Computed values

Formula; Space group; Case; Functional; (−/0) CTL above the VBM [eV]; (−/0) CTL below the CBM [eV]
tetragonal ordered InAs0.5P0.5; P-4m2; Mg replacing In; r2SCAN+rVV10 with HSE06 band edges; 0.02; 0.86